Calculated properties

sodium strontium palladium oxide NaSr3PdO6 (R-3c) by r²SCAN => incompressibility 103 GPa
MnFe3Al (P21/c) by r²SCAN => incompressibility 123 GPa
B1 ScAs by GGA-PBEsol => incompressibility 93 GPa
Cu6FeGeS8 (F-43m) by r²SCAN => incompressibility 84 GPa
TlOI (Pmmn) by LDA => incompressibility 41 GPa
lead tin magnesium sulfide Pb3Sn2MgS6 (C2/m) by r²SCAN => incompressibility 45 GPa
stillwellite-type PbBPO5 by r²SCAN => incompressibility 102 GPa
Tm2Ni2Cd3 (Cmmm) by r²SCAN => incompressibility 74 GPa
In2Au4SbBi (Cmme) by PET-MAD-S 1.6 (machine-learned potential) => incompressibility 78 GPa
Zn4S2SeTe (I-42m) by MACE-MPA-0 (machine-learned potential) => incompressibility 57 GPa
erbium ruthenium silicide Er3Ru4Si12 (Cmce) by r²SCAN => incompressibility 160 GPa
Sc3Ir4Al8 intermetallic (Fm-3m) by r²SCAN => incompressibility 160 GPa
InGa3SbAs3 (Pm) by SevenNet-0 (machine-learned potential) => incompressibility 48 GPa
Co2NiSn intermetallic (P4/mmm) by GAM (remark: doubtful) => incompressibility 135 GPa
Mg2HfSn intermetallic (P4/mmm) by r²SCAN => incompressibility 76 GPa
gadolinium tantalum oxide Gd3TaO7 (P-1) by r²SCAN => incompressibility 163 GPa